| crystal | symmetry | method | remark | result |
|---|---|---|---|---|
| Sc2Ti2O7 | C2/m | DFT (r2SCAN) | - | total spin moment 0.00 μB/formula unit |
| MnFeInGa | Pmmm | DFT (r2SCAN) | another spin order may be lower | total magnetic moment 5.98 μB per formula unit |
| B9C2N9 | R3m | DFT (r2SCAN) | - | magnetic moment 0.00 μB/formula unit |
| Se6Br2 | C2 | DFT (r2SCAN) | - | total magnetic moment 0.00 μB/formula unit |